Calculated properties

According to DFT (r2SCAN), the barium palladium phosphide Ba2Pd3P3 (space group Immm) has an average net Bader charge per Ba atom of 1.29 e, an average net Bader charge per Pd atom of -0.27 e and an average net Bader charge per P atom of -0.59 e. At the DFT (r2SCAN) level, the cesium strontium osmium oxide CsSr2OsO5 (space group Immm) shows an average net Bader charge per Cs atom of 0.82 e, an average net Bader charge per Sr atom of 1.58 e, an average net Bader charge per Os atom of 2.27 e and an average net Bader charge per O atom of -1.25 e. According to r2SCAN+rVV10, the La-Zn-Bi compound LaZnBi2 (space group I4/mmm) has an average net Bader charge per La atom of 1.46 e, an average net Bader charge per Zn atom of -0.07 e and an average net Bader charge per Bi atom of -0.69 e. According to DFT (r2SCAN), the lanthanum rhodium phosphide La2Rh4P3 (space group I-4m2) has an average net Bader charge per La atom of 1.62 e, an average net Bader charge per Rh atom of -0.40 e and an average net Bader charge per P atom of -0.55 e. According to DFT (r2SCAN), Ca3Pd7Al2 (space group R-3m) has an average net Bader charge per Ca atom of 1.39 e, an average net Bader charge per Pd atom of -1.11 e and an average net Bader charge per Al atom of 1.79 e. At the DFT (r2SCAN) level, the La-Ru-Sn compound La3Ru4Sn13 (space group Pm-3n) shows an average net Bader charge per La atom of 1.49 e, an average net Bader charge per Ru atom of -0.95 e and an average net Bader charge per Sn atom of -0.05 e. According to DFT (r2SCAN), Ca2Pd2In (space group Cmmm) has an average net Bader charge per Ca atom of 1.37 e, an average net Bader charge per Pd atom of -1.10 e and an average net Bader charge per In atom of -0.53 e. According to DFT (r2SCAN), Hf4Nb2Sn3C3 (space group C2/c) has an average net Bader charge per Hf atom of 1.64 e, an average net Bader charge per Nb atom of 1.21 e, an average net Bader charge per Sn atom of -0.88 e and an average net Bader charge per C atom of -2.12 e. At the DFT (r2SCAN) level, Hf2AgAu3 (space group P4mm) shows an average net Bader charge per Hf atom of 1.78 e, an average net Bader charge per Ag atom of -0.50 e and an average net Bader charge per Au atom of -1.02 e. At the DFT (r2SCAN) level, Mo2KP3O14 (space group P21) shows an average net Bader charge per K atom of 0.92 e, an average net Bader charge per Mo atom of 2.85 e, an average net Bader charge per P atom of 3.90 e and an average net Bader charge per O atom of -1.31 e. According to DFT (r2SCAN), the Sr-La-Rh-Ga compound SrLaRh2Ga4 (space group Amm2) has an average net Bader charge per Sr atom of 1.33 e, an average net Bader charge per La atom of 1.44 e, an average net Bader charge per Rh atom of -1.20 e and an average net Bader charge per Ga atom of -0.10 e. At the DFT (r2SCAN) level, the niobium silicide Nb5Si4 (space group P63/mcm) shows an average net Bader charge per Nb atom of 0.83 e and an average net Bader charge per Si atom of -1.04 e. At the DFT (r2SCAN) level, the cesium platinum telluride Cs4PtTe (space group P4/mmm) shows an average net Bader charge per Cs atom of 0.72 e, an average net Bader charge per Pt atom of -1.41 e and an average net Bader charge per Te atom of -1.45 e. According to DFT (r2SCAN), the Cu-Au-Al compound Cu4Au2Al (space group Cmmm) has an average net Bader charge per Cu atom of -0.04 e, an average net Bader charge per Au atom of -0.80 e and an average net Bader charge per Al atom of 1.76 e. According to DFT (r2SCAN), full-Heusler Fe2NbAl (space group Fm-3m) has an average net Bader charge per Fe atom of -1.37 e, an average net Bader charge per Nb atom of 1.00 e and an average net Bader charge per Al atom of 1.74 e. According to DFT (r2SCAN), the Sc-Co-Pd compound Sc3CoPd2 (space group P4/mmm) has an average net Bader charge per Sc atom of 1.53 e, an average net Bader charge per Co atom of -1.50 e and an average net Bader charge per Pd atom of -1.55 e. According to DFT (r2SCAN), Sc10In3Bi3 (space group P-62m) has an average net Bader charge per Sc atom of 1.26 e, an average net Bader charge per In atom of -2.26 e and an average net Bader charge per Bi atom of -1.95 e. According to DFT (r2SCAN), the Mn-Fe-Ru-Ga compound MnFeRu4Ga2 (space group P4/mmm) has an average net Bader charge per Mn atom of 0.76 e, an average net Bader charge per Fe atom of 0.60 e, an average net Bader charge per Ru atom of -0.55 e and an average net Bader charge per Ga atom of 0.42 e. According to DFT (r2SCAN), the scandium iron carbide Sc3FeC3 (space group Cmcm) has an average net Bader charge per Sc atom of 1.68 e, an average net Bader charge per Fe atom of 0.27 e and an average net Bader charge per C atom of -1.77 e. At the DFT (r2SCAN) level, the Y-Rh-In-Ga compound Y2Rh5InGa2 (space group P4/mbm) shows an average net Bader charge per Y atom of 1.74 e, an average net Bader charge per Rh atom of -0.88 e, an average net Bader charge per In atom of 0.46 e and an average net Bader charge per Ga atom of 0.22 e. At the DFT (r2SCAN) level, Mg3ZrRh2 (space group Amm2) shows an average net Bader charge per Mg atom of 1.42 e, an average net Bader charge per Zr atom of 1.01 e and an average net Bader charge per Rh atom of -2.63 e. At the DFT (r2SCAN) level, the titanium indium nitride Ti3InN (space group Cmmm) shows an average net Bader charge per Ti atom of 1.12 e, an average net Bader charge per In atom of -1.33 e and an average net Bader charge per N atom of -2.02 e. At the DFT (r2SCAN) level, Ni3Ti3GeSi2 (space group P-62m) shows an average net Bader charge per Ti atom of 1.42 e, an average net Bader charge per Ni atom of -0.62 e, an average net Bader charge per Ge atom of -0.62 e and an average net Bader charge per Si atom of -0.88 e. According to DFT (r2SCAN), the Ta-W-Cu compound Ta5W4Cu (space group P4/mmm) has an average net Bader charge per Ta atom of 0.74 e, an average net Bader charge per W atom of -0.71 e and an average net Bader charge per Cu atom of -0.84 e. According to DFT (r2SCAN), the gold indium tin sulfide AuIn3Sn2S8 (space group R3m) has an average net Bader charge per Au atom of 0.24 e, an average net Bader charge per In atom of 1.43 e, an average net Bader charge per Sn atom of 1.37 e and an average net Bader charge per S atom of -0.91 e. According to r2SCAN+rVV10, the cesium nickel vanadium sulfide Cs2NiVS4 (space group C2/c) has an average net Bader charge per Cs atom of 0.83 e, an average net Bader charge per Ni atom of 0.55 e, an average net Bader charge per V atom of 1.54 e and an average net Bader charge per S atom of -0.94 e. At the r2SCAN+rVV10 level, the rubidium barium oxide Rb2BaO2 (space group P21/c) shows an average net Bader charge per Rb atom of 0.77 e, an average net Bader charge per Ba atom of 1.39 e and an average net Bader charge per O atom of -1.47 e. According to DFT (r2SCAN), La4AuGa12 (space group Im-3m) has an average net Bader charge per La atom of 1.33 e, an average net Bader charge per Au atom of -0.98 e and an average net Bader charge per Ga atom of -0.36 e. At the DFT (r2SCAN) level, the Cu-Au-Zn compound Cu3Au4Zn2 (space group C2/m) shows an average net Bader charge per Cu atom of 0.25 e, an average net Bader charge per Au atom of -0.48 e and an average net Bader charge per Zn atom of 0.59 e. According to r2SCAN+rVV10, the Rb-Na-Tl-Bi compound Rb3Na2TlBi2 (space group P3m1) has an average net Bader charge per Rb atom of 0.67 e, an average net Bader charge per Na atom of 0.76 e, an average net Bader charge per Tl atom of -0.08 e and an average net Bader charge per Bi atom of -1.73 e. According to DFT (r2SCAN), ordered Nb5Sn1.5Ge1.5 (space group Fmm2) has an average net Bader charge per Nb atom of 0.63 e, an average net Bader charge per Sn atom of -0.99 e and an average net Bader charge per Ge atom of -1.11 e. At the DFT (r2SCAN) level, the Rh-Pt-Cu compound RhPtCu3 (space group C2/m) shows an average net Bader charge per Rh atom of -0.13 e, an average net Bader charge per Pt atom of -0.38 e and an average net Bader charge per Cu atom of 0.17 e.